We ran DFT (r2SCAN) on the (101) surface of YbPO4 in I41/amd (ending in Yb over 2 O) and found that its direction-averaged surface stress (tensile positive) is 0.8 N/m. When the (10-14) surface of BaCu2Si in R-3m (ending in Cu over BaSi) is calculated with DFT (r2SCAN), the direction-averaged surface stress (tensile positive) is 0.6 N/m. When the (112) surface of Ag6CrSiO8 in I41/amd (ending in Ag over AgO2) is calculated with DFT (r2SCAN), the direction-averaged surface stress (tensile positive) is -0.6 N/m. We ran DFT (r2SCAN) on the (100) surface of YRuB2 in Pnma (ending in Ru over 2 B) and found that its direction-averaged surface stress (tensile positive) is 0.1 N/m.